Calculated properties

compound, space group, functional, result
LiBeP, P4/nmm, GGA-PBE, unit-cell volume (6 atoms) 77.94 Å³
Pd3Se2, R32, r²SCAN, unit cell volume (hexagonal axes) 283.6 Å³; number of formula units Z 3
In3Ag2Co2Sb3, P3m1, GGA-PBEsol, unit cell volume (10 atoms) 206.8 Å³
MnFeP4, P2/m, r²SCAN, unit cell volume 78.18 Å³; number of atoms in the cell 6
SrAl2Si2O8 (strontium aluminosilicate), P-3, r²SCAN+rVV10, cell volume 176.2 Å³; number of formula units Z 1
ScTeCl, Pmmn, rev-vdW-DF2, unit cell volume 170.3 Å³; number of formula units Z 2
Zn2HfZrN4, P2/m, PET-MAD-S 1.6 (machine-learned potential), unit cell volume 89.09 Å³; number of formula units Z 1; volume per atom 11.14 Å³
TiRu7, Fm-3m, HSE, volume of the conventional unit cell (32 atoms) 431.7 Å³
ZnNiSb, F-43m, r²SCAN, volume of the conventional unit cell (12 atoms) 203.5 Å³; volume per atom 16.96 Å³
Sm2RhAu, Fm-3m, GGA-PBE, unit-cell volume (Z = 4) 369.8 Å³
ScSbY2O6, R3, MACE-MPA-0 (machine-learned potential), cell volume (hexagonal axes) 853.9 Å³; number of formula units Z 6; volume per atom 14.23 Å³
Ti3NbSi4, Pmmm, TPSS, unit cell volume 117.0 Å³; number of formula units Z 1